DFT results

B3O2F5 (Cc)
functional: r2SCAN
electronic part of the relative permittivity (εel): 1.90
lowest optical phonon frequency at Γ: 21 cm^-1
ω_max(Γ) with LO–TO splitting: 1486 cm^-1

La2 Mo1 O6 (C2/c)
functional: r2SCAN
remark: without LO-TO splitting
highest phonon wavenumber at q = 0 (without LO–TO splitting): 853 cm^-1

Ag2Cr3NbS8 (R-3m), spins 120° order
functional: LDA
net magnetization: 0.00 μ_B/atom

Ti2Si2CrC5 (P3m1)
functional: rSCAN
largest local spin magnetic moment μ_spin: 1.992 Bohr magnetons